First-principles data

## Ba2Pd6BiTe (space group C2/m)
r2SCAN+rVV10 results
ε_2^inter(0.5 eV): 23
ε_2^inter(0.75 eV): 16
ε_2^inter(1 eV): 17
ε_2^inter(1.25 eV): 19
ε_2^inter(1.5 eV): 21
ε_2^inter(2 eV): 15

## LaY3Sb4 (space group Cmmm)
r2SCAN+rVV10 results
ε_2^inter(0.5 eV): 1.2
ε_2^inter(0.75 eV): 2.7
ε_2^inter(1 eV): 11
ε_2^inter(1.25 eV): 15
ε_2^inter(1.5 eV): 13
ε_2^inter(2 eV): 11

## NbNiRuIr (space group Pmmm)
r2SCAN results
ε_2^inter(0.5 eV): 45
ε_2^inter(0.75 eV): 37
ε_2^inter(1 eV): 40
ε_2^inter(1.25 eV): 36
ε_2^inter(1.5 eV): 45
ε_2^inter(2 eV): 49

## Ag3Au (space group Pmmn)
r2SCAN results
ε_2^inter(0.5 eV): 89
ε_2^inter(0.75 eV): 24
ε_2^inter(1 eV): 8.8
ε_2^inter(1.25 eV): 4.6
ε_2^inter(1.5 eV): 3.1
ε_2^inter(2 eV): 2.5

## MnCuAuZn (space group F-43m)
r2SCAN results
ε_2^inter(0.5 eV): 34
ε_2^inter(0.75 eV): 9.9
ε_2^inter(1 eV): 6.8
ε_2^inter(1.25 eV): 7.1
ε_2^inter(1.5 eV): 13
ε_2^inter(2 eV): 6.2

## Mg2AuGa8 (space group P4/mmm)
r2SCAN results
ε_2^inter(3 eV): 9.8
ε_2^inter(5 eV): 2.2

## ScPd9Bi2 (space group P4/mmm)
r2SCAN results
ε_2^inter(3 eV): 15
ε_2^inter(5 eV): 7.2

## La2Pt2Zn (space group P4/mbm)
r2SCAN results
ε_2^inter(0.5 eV): 76
ε_2^inter(0.75 eV): 42
ε_2^inter(1 eV): 27
ε_2^inter(1.25 eV): 19
ε_2^inter(1.5 eV): 25
ε_2^inter(2 eV): 13

## MgHf2Pd9 (space group P4/mmm)
r2SCAN results
ε_2^inter(3 eV): 17
ε_2^inter(5 eV): 7.4

## NbVSe4 (space group P-6m2)
r2SCAN+rVV10 results
ε_2^inter(3 eV): 11
ε_2^inter(5 eV): 10

## NdNi2Sb2 (space group I4/mmm)
r2SCAN results
ε_2^inter(0.5 eV): 27
ε_2^inter(0.75 eV): 34
ε_2^inter(1 eV): 28
ε_2^inter(1.25 eV): 23
ε_2^inter(1.5 eV): 20
ε_2^inter(2 eV): 16

## Y2RhAgAl4 (space group Amm2)
r2SCAN results
ε_2^inter(0.5 eV): 47
ε_2^inter(0.75 eV): 29
ε_2^inter(1 eV): 22
ε_2^inter(1.25 eV): 28
ε_2^inter(1.5 eV): 27
ε_2^inter(2 eV): 18

## La2ScIr4Si3 (space group P-4m2)
r2SCAN results
ε_2^inter(3 eV): 15
ε_2^inter(5 eV): 11

## Ca2MgSn8 (space group P4/mmm)
r2SCAN results
ε_2^inter(0.5 eV): 139
ε_2^inter(0.75 eV): 78
ε_2^inter(1 eV): 54
ε_2^inter(1.25 eV): 43
ε_2^inter(1.5 eV): 36
ε_2^inter(2 eV): 20

## Sc3RuIn3Sn2 (space group P-62m)
r2SCAN results
ε_2^inter(0.5 eV): 15
ε_2^inter(0.75 eV): 25
ε_2^inter(1 eV): 28
ε_2^inter(1.25 eV): 19
ε_2^inter(1.5 eV): 21
ε_2^inter(2 eV): 19

## Mg7Ag2 (space group P-3m1)
r2SCAN results
ε_2^inter(3 eV): 4.1
ε_2^inter(5 eV): 0.82

## La4Pd12Au (space group Im-3m)
r2SCAN results
ε_2^inter(3 eV): 20
ε_2^inter(5 eV): 9.8

## CaAgGa (space group Imm2)
r2SCAN results
ε_2^inter(0.5 eV): 29
ε_2^inter(0.75 eV): 17
ε_2^inter(1 eV): 20
ε_2^inter(1.25 eV): 26
ε_2^inter(1.5 eV): 37
ε_2^inter(2 eV): 20

## BaCa4Ag5 (space group P4/mmm)
r2SCAN results
ε_2^inter(3 eV): 5.4
ε_2^inter(5 eV): 3.1

## La5Sn3O (space group P6_3/mcm)
r2SCAN results
ε_2^inter(3 eV): 11
ε_2^inter(5 eV): 9.0

## Ta6MnIn (space group Pm-3)
r2SCAN results
ε_2^inter(3 eV): 14
ε_2^inter(5 eV): 11

## Ni8ZnSi2 (space group C2/m)
r2SCAN results
ε_2^inter(3 eV): 8.8
ε_2^inter(5 eV): 7.2

## Zr2Ni9Sb (space group P4/mmm)
r2SCAN results
ε_2^inter(3 eV): 21
ε_2^inter(5 eV): 7.0

## Zr2Rh4Pt2B (space group I4/mmm)
r2SCAN results
ε_2^inter(0.5 eV): 30
ε_2^inter(0.75 eV): 22
ε_2^inter(1 eV): 17
ε_2^inter(1.25 eV): 24
ε_2^inter(1.5 eV): 35
ε_2^inter(2 eV): 23

## SrMg6Ga4 (space group P-6m2)
r2SCAN results
ε_2^inter(3 eV): 12
ε_2^inter(5 eV): 2.5

## Li4Ga (space group R-3m)
r2SCAN results
ε_2^inter(3 eV): 6.8
ε_2^inter(5 eV): 2.9

## MgCuAu6 (space group P4/mmm)
r2SCAN results
ε_2^inter(0.5 eV): 97
ε_2^inter(0.75 eV): 29
ε_2^inter(1 eV): 13
ε_2^inter(1.25 eV): 7.9
ε_2^inter(1.5 eV): 5.3
ε_2^inter(2 eV): 3.1

## Ag4GaSn (space group Imma)
r2SCAN results
ε_2^inter(0.5 eV): 119
ε_2^inter(0.75 eV): 62
ε_2^inter(1 eV): 46
ε_2^inter(1.25 eV): 31
ε_2^inter(1.5 eV): 21
ε_2^inter(2 eV): 19

## HfZrMoRh (space group P4mm)
r2SCAN results
ε_2^inter(3 eV): 19
ε_2^inter(5 eV): 12

## Mg3Au4Al (space group P4/mmm)
r2SCAN results
ε_2^inter(0.5 eV): 35
ε_2^inter(0.75 eV): 40
ε_2^inter(1 eV): 27
ε_2^inter(1.25 eV): 30
ε_2^inter(1.5 eV): 34
ε_2^inter(2 eV): 18

## Y4TiIr5 (space group P4/mmm)
r2SCAN results
ε_2^inter(0.5 eV): 94
ε_2^inter(0.75 eV): 81
ε_2^inter(1 eV): 53
ε_2^inter(1.25 eV): 34
ε_2^inter(1.5 eV): 23
ε_2^inter(2 eV): 14

## Sr3Nb2O7 (space group I4/mmm)
r2SCAN results
ε_2^inter(0.5 eV): 0.73
ε_2^inter(0.75 eV): 4.6
ε_2^inter(1 eV): 19
ε_2^inter(1.25 eV): 5.1
ε_2^inter(1.5 eV): 0.55
ε_2^inter(2 eV): 0.39